First-principles data

| crystal | symmetry | functional | remark | result |
|---|---|---|---|---|
| CaMgFeH₆ | P3̄m1 | PBE | - | net moment 0.00 μB/formula unit |
| Mo₃O₂S₇ | Amm2 | r2SCAN+D4 | - | total magnetic moment 0.00 μB/formula unit |
| Cs₂Co₃HfF₁₂ | R3̄m | PBE+U | another spin order may be lower | total spin moment per formula unit 3.01 μB |
| KVMoO6 | Cc | r²SCAN | - | total magnetic moment 0.00 μB per formula unit |
| BaSr₅TiRu₃TaO₁₈ | R3 | r²SCAN | - | net magnetic moment per formula unit 0.00 μB |
| rhombohedral LaOF | - | r²SCAN | - | magnetic moment 0.00 μB/formula unit |
| Hf₅Al₄ | P6₃/mcm | r²SCAN | - | total spin moment per formula unit 0.00 μB |
| Cs2RbBiF6 | R3 | PBEsol | - | magnetic moment per formula unit 0.00 μB |